DFT results

According to DFT-PBEsol, α-Bi₂O₃ (at a pressure of 10 GPa) (remark: without LO-TO splitting) has an ω_max(Γ) of 548 cm-1.